First-principles data

crystal & space group & functional & remark & magnetic moment [μB per formula unit] \\
\hline
FeRhSb$_{6}$ & C2/m & r2SCAN & - & 0.00 \\
Co4S5F3 & Imm2 & PBE & another spin order may be lower & 5.50 \\
CoZr$_{16}$Br$_{31}$ & R3m & r2SCAN+rVV10 & the magnetic order is undecided & 2.00 \\
gunningite (ZnSO$_{4}$·H$_{2}$O) & - & PBE & - & 0.00 \\
Mg$_{5}$Rh$_{2}$Pt & P4/mmm & r2SCAN & - & 0.00 \\
MgAlBO$_{4}$ & P2$_{1}$/m & r2SCAN & - & 0.00 \\
VTe & Cmcm & r2SCAN & - & 0.00 \\
cubic double perovskite Pb$_{2}$ScTaO$_{6}$ & - & HSE06 & - & 0.00 \\